With rev-vdW-DF2, we obtain for TiHfTe4 [P2/m] a conventional cell volume of 168.8 Å³ and a number of formula units Z of 1.
With DFT-PBEsol, we obtain for Zn4CdSe2Te3 [R3m] a conventional cell volume (hexagonal axes) of 804.4 Å³ and a number of formula units Z of 3.
With optB88-vdW, we obtain for GeO [Pnma] a volume of the conventional unit cell of 134.1 Å³ and a number of formula units Z of 4.
With DFT-r2SCAN, we obtain for AgAu2Bi [P4/mmm] a unit cell volume of 82.24 Å³, a number of formula units Z of 1 and a volume per atom of 20.56 Å³.